| formula | method | volume per atom [Å³/atom] |
|---|---|---|
| FeB-type titanium monosilicide | r2SCAN | 15 |